Task: estimate the PBEsol+DMFT result for the (101) CoNi₄Cu surface (space group No. 123) (4.8 Å thick film).
Answer: electronic specific-heat coefficient γ 167.82 mJ/(mol K²)

Q: What does PBEsol+DMFT give for CoAg₂Cu₂ (space group No. 139)?
A: The electronic specific-heat coefficient γ is 56.00 mJ/(mol K²).